formula, symmetry, method, result
tetragonal LiMn2Rh3, P4/mmm, GGA-PBEsol, volume of the unit cell (6 atoms) 75.89 Å³
RuPt, Pm-3m, GGA-PBEsol, volume of the unit cell (2 atoms) 29.03 Å³; volume per atom 14.51 Å³
MnRhZn2, Fm-3m, r²SCAN, volume of the unit cell (Z = 4) 217.8 Å³
tetragonal RbMgBi, P4/nmm, r2SCAN+rVV10, volume of the unit cell 211.1 Å³; number of formula units Z 2; volume per atom 35.18 Å³